Computed values

compound & space group & case & functional & result & experiment \\
\hline
Cs2O & Fm-3m & - & r2SCAN meta-GGA & crystal density 4.998 g/cm3; average distance from each atom to its closest neighbor 3.121 angstrom; lattice parameter a 7.208 angstrom; avg. NN distance at the Cs site (4 neighbors) 3.121 angstrom & Cs2O (CdCl2 type, R-3m): density = 4.69 g/cm³ (pycnometric) \\
double perovskite Dy₂MnNiO₆ & - & temp. 600 K & r²SCAN+U & lattice component of thermal conductivity (κl) 3.6 W/(m K); κ_lat without phonon-isotope scattering 3.6 W/(m K); polycrystalline lattice thermal conductivity (100 nm grain size) 2.7 W/(m K); lattice contribution to the thermal diffusivity 1.0 mm²/s; CV/V 3.57 MJ/(m³ K); heat-capacity-weighted anharmonic linewidth (% of frequency) 3.7 & - \\
BaZrO3 & Imma & (001) surface, ending in half a plane of O over BaZrO & r2SCAN meta-GGA & mean tensile surface stress (τ11 + τ22)/2 0.2 N/m & - \\
monoclinic AsO₄Zr & #8 & - & HSE06 hybrid DFT & ion-clamped dielectric constant 3.49; refraction index 1.87; refractive index anisotropy (Δn) 0.144; below-gap reflectance 0.091; αel 9.66 Å³ per formula unit & - \\
hexagonal C₆FLi₃N₆O₆Sr₂ & #176 & - & r2SCAN meta-GGA & frequency of the strongest IR mode 1454 cm^-1; absolute infrared intensity of the most intense band 6668 km/mol; total infrared intensity 16364 km/mol; highest infrared-active longitudinal optical mode frequency 1593 cm^-1 & - \\
monoclinic AsCsEuS₃ & #14 & temp. 300 K & r²SCAN+rVV10 & cubic-to-harmonic force ratio in percent at classical thermal displacements 23; percentage of the inverse lifetime of heat-carrying phonons due to four-phonon collisions 26; tunnelling contribution as a percentage of thermal conductivity 36 & - \\
triclinic C₁₈H₁₅NO₃ & #2 & - & r²SCAN+rVV10 & heat of formation -0.2 eV per atom & - \\
α-MnAs & P63/mmc & - & OFR2 & heat of formation -0.3 eV per atom & formation enthalpy = -57.3 kJ/mol (kaneite, single crystal, 298.15 K) \\
monoclinic BrCl₄In & #15 & - & r²SCAN+rVV10 shifted to the HSE06 gap & long-wavelength refractive index 1.84; ion-clamped dielectric constant 3.37; 589 nm refractive index 1.90; long-wavelength birefringence 0.495; 589 nm birefringence 0.579; reciprocal dispersive power 19 & - \\
monoclinic Mn₅O₈ & #12 & - & r²SCAN+U & averaged Mn self-IFC 339 N/m; averaged O self-IFC 231 N/m & - \\
monoclinic NaS₈V₅ & #8 & - & r2SCAN meta-GGA & theoretical direct band gap 0.38 eV & - \\
Rb2Sb4S7 & P21/c & - & r²SCAN+rVV10 & closest Sb–S contact distance 2.42 angstrom; closest Rb–S contact distance 3.31 angstrom & - \\